crystal & symmetry & case & method & result \\
\hline
HfN2Nb & P-3m1 & superlattice period 2 + 2 & PBEsol+DMFT & Sommerfeld coefficient γ 3.028 mJ/(mol K²) \\
L11 CuNi & R-3m & - & r2SCAN+DMFT at 600 K with a fixed double counting & magnetic-ion share of the DMFT DOS at the gap edge where that share is smaller (0 if gapless or if a wide band sets the gap) 0.00 %; electronic heat capacity coefficient by DMFT 5.88 mJ/(mol K²) \\